Calculations on the orthorhombic strontium pyrotantalate (010)/tetragonal zinc fluoride (100) interface with r2SCAN+rVV10 with HSE06 band edges yield a valence offset (film less substrate) of 1.98 eV and a conduction offset (film less substrate) of 0.182 eV. Calculations on the orthorhombic Na2PtO2 (011)/tetragonal InGaAs2 (100) [zincblende (110)] interface with r2SCAN+rVV10 with HSE06 band edges yield a valence offset (film less substrate) of 0.14 eV and a conduction offset (film less substrate) of 2.77 eV. Calculations on P-3m1 Ag2BaS2(0001) on Pmn21 Ag3PS4(010) with r2SCAN+rVV10 with HSE06 band edges yield a valence offset (film less substrate) of -0.03 eV and a conduction offset (film less substrate) of -0.34 eV. With r2SCAN+rVV10 with HSE06 band edges, we obtain for the monoclinic praseodymium niobate (110)/rhombohedral LiRhO2 (0001) interface (remark: 4f levels left out) a valence offset (film less substrate) of -1.65 eV and a conduction offset (film less substrate) of 0.20 eV. With r2SCAN+rVV10 with HSE06 band edges, we obtain for I-42d CuGaTe2(110) on R-3m RbHoS2(10-14) (remark: 4f levels left out) a valence offset (film less substrate) of 1.40 eV and a conduction offset (film less substrate) of -0.55 eV. Calculations on C2/c SnNb2O6(100) on Cmcm Ta3N5(001) with r2SCAN+rVV10 with HSE06 band edges yield a valence offset (film less substrate) of -0.302 eV and a conduction offset (film less substrate) of -0.0565 eV. Calculations on the hexagonal beryllium oxide (11-20)/orthorhombic silver metagermanate (011) interface with r2SCAN+rVV10 with HSE06 band edges yield a valence offset (film less substrate) of -1.38 eV and a conduction offset (film less substrate) of 6.97 eV. With r2SCAN+rVV10 with HSE06 band edges, we obtain for the orthorhombic bismuth niobate (010)/monoclinic tin niobate (100) interface a valence offset (film less substrate) of -1.61 eV and a conduction offset (film less substrate) of 0.0489 eV.